DFT results

Q: What does OFR2 give for TaW4 in R-3m?
A: The volume of the unit cell (hexagonal axes, Z = 3) is 241.3 Å³.

Task: estimate the PET-OMAD-S (machine-learned potential) result for Ge in Ia-3.
Answer: unit-cell volume (16 atoms) 333.7 Å³

Q: What does rVV10 give for ZrTi2SSe5 in Cm?
A: The cell volume is 418.7 Å³, the number of atoms in the cell is 18 and the volume per atom is 23.26 Å³.

Q: What does DFT (r2SCAN) give for double perovskite Sr2MgOsO6?
A: The conventional cell volume is 244.2 Å³, the number of atoms in the cell is 20 and the volume per atom is 12.21 Å³.